First-principles data

crystal, space group, theory, remark, result
AlN₃Sc₂, "C2/m, no. 12", MACE-MPA-0 (machine-learned potential), -, cell volume (24 atoms) 252.6 Å³
Cu₄GeSe₆SiTe₂Zn₂, "Pm, no. 6", HSE06, -, unit cell volume (16 atoms) 369.2 Å³; volume per atom 23.08 Å³
Re₄Se₃Te₅, "Pm, no. 6", rev-vdW-DF2, -, volume of the unit cell 288.3 Å³; number of formula units Z 1
Bi₂FeO₆Ti, "Amm2, no. 38", r2SCAN, -, cell volume (20 atoms) 286.6 Å³
R-manganese dioxide, -, r2SCAN, -, unit-cell volume 118.4 Å³; number of formula units Z 4
GeSb₂Se₂Te₂, "I4̄m2, no. 119", PET-OMAD-S (machine-learned potential), -, unit-cell volume 399.4 Å³; number of formula units Z 2
germanium monoselenide, "Cmcm, no. 63", rev-vdW-DF2, -, unit cell volume 183.7 Å³; number of atoms in the cell 8
monoclinic arsenic(III) selenide, -, r2SCAN+D4, -, conventional cell volume (Z = 4) 531.8 Å³
AsRhV, "Pnma, no. 62", r2SCAN, doubtful, unit cell volume 174.1 Å³; number of atoms in the cell 12
TaIrGe, Pnma, PBEsol, -, conventional cell volume (Z = 4) 183.1 Å³
Ca₂Ge₄S₃Se₃, "P2/m, no. 10", LDA, -, volume of the unit cell 255.4 Å³; number of formula units Z 1; volume per atom 21.28 Å³
rutile hafnium dioxide, -, r2SCAN, -, cell volume (Z = 2) 75.38 Å³; volume per atom 12.56 Å³